DFT results

Crystal; Symmetry; Functional; Result
La-Ni-Zn compound La5Ni5Zn2; C2/m; r²SCAN; "orbital-resolved DOS at EF for La 5d (eV⁻¹ per La atom) 0.67; orbital-resolved DOS at EF for La 4f (eV⁻¹ per La atom) 0.076; orbital-resolved DOS at EF for Ni 3d (eV⁻¹ per Ni atom) 0.27; orbital-resolved DOS at EF for Zn 3d (eV⁻¹ per Zn atom) 0.009"
barium bismuth nitride Ba7Bi3N2; Cmmm; r2SCAN+rVV10; "orbital-resolved DOS at EF for Ba 5d (eV⁻¹ per Ba atom) 0.13; orbital-resolved DOS at EF for Bi 6s (eV⁻¹ per Bi atom) 0.020; orbital-resolved DOS at EF for Bi 6p (eV⁻¹ per Bi atom) 0.87; orbital-resolved DOS at EF for N 2p (eV⁻¹ per N atom) 0.14"